Within DFT-PBEsol, SnGa$_{2}$CdAs$_{4}$ in I$\bar{4}$2m, tetragonal is found to have a Hill shear modulus of 31.23 GPa, a VRH Young's modulus of 80.02 GPa, a single-crystal elastic constant C11 of 88.41 GPa, a single-crystal elastic constant C12 of 46.80 GPa, a single-crystal elastic constant C13 of 46.92 GPa and a single-crystal elastic constant C33 of 90.17 GPa.
Within PET-MAD-S 1.6 (machine-learned potential), Tl$_{4}$CdSb$_{4}$S in R3m, rhombohedral is found to have a Hill shear modulus of 14.74 GPa, a VRH Young's modulus of 39.47 GPa, a single-crystal elastic constant C11 of 64.70 GPa, a single-crystal elastic constant C12 of 31.02 GPa, a single-crystal elastic constant C13 of 26.27 GPa and a single-crystal elastic constant C33 of 71.22 GPa.
Within PET-OMat-S (machine-learned potential), Ga$_{2}$Al$_{3}$PAs$_{4}$ in Imm2, orthorhombic is found to have a Hill shear modulus of 40.70 GPa, a VRH Young's modulus of 101.5 GPa, a Poisson's ratio ν$_{H}$ in the Hill approximation of 0.247, a Vickers hardness predicted by an empirical model of 6.146 GPa, a polycrystalline longitudinal sound velocity of 5.527 km/s and a v$_{t}$ (polycrystal) of 3.202 km/s.
In$_{2}$HgCu$_{2}$Se$_{5}$ in Cm, monoclinic was studied in DFT-PBEsol, where its Hill shear modulus equals 20.43 GPa, its VRH Young's modulus equals 55.05 GPa, its Poisson's ratio ν$_{H}$ in the Hill approximation equals 0.348, its polycrystalline longitudinal sound velocity equals 3.716 km/s, its v$_{t}$ (polycrystal) equals 1.796 km/s and its Debye temperature derived from elastic moduli equals 205.6 K.
Within MACE-MPA-0 (machine-learned potential), AgPdEr$_{2}$ in P4/mmm, tetragonal is found to have a Hill shear modulus of 31.09 GPa, a VRH Young's modulus of 81.74 GPa, a single-crystal elastic constant C11 of 108.9 GPa, a single-crystal elastic constant C12 of 56.13 GPa, a single-crystal elastic constant C13 of 54.35 GPa and a single-crystal elastic constant C33 of 113.7 GPa.
Fe5Ge in P-3m1 was studied in PET-OMat-S (machine-learned potential), where its Hill shear modulus equals 65.43 GPa, its VRH Young's modulus equals 169.7 GPa, its single-crystal elastic constant C11 equals 269.7 GPa, its single-crystal elastic constant C12 equals 95.59 GPa, its single-crystal elastic constant C13 equals 61.79 GPa and its single-crystal elastic constant C33 equals 275.6 GPa.
SrCaFe2O4 in I4/mmm was studied in PET-OMat-S (machine-learned potential), where its Hill shear modulus equals 55.50 GPa, its VRH Young's modulus equals 140.5 GPa, its single-crystal elastic constant C11 equals 278.5 GPa, its single-crystal elastic constant C12 equals 61.76 GPa, its single-crystal elastic constant C13 equals 27.32 GPa and its single-crystal elastic constant C33 equals 154.8 GPa.
Hf2PdSi2 in C2/m was studied in PET-OMat-S (machine-learned potential), where its Hill shear modulus equals 70.58 GPa, its VRH Young's modulus equals 184.6 GPa, its Poisson's ratio ν$_{H}$ in the Hill approximation equals 0.307, its polycrystalline longitudinal sound velocity equals 4.964 km/s, its v$_{t}$ (polycrystal) equals 2.617 km/s and its Debye temperature derived from elastic moduli equals 340.5 K.